DFT-r2SCAN gives Pt5CuP in P4/mmm, #123 a density of states within about 0.2 eV of the Fermi level of 0.722 states/eV per atom.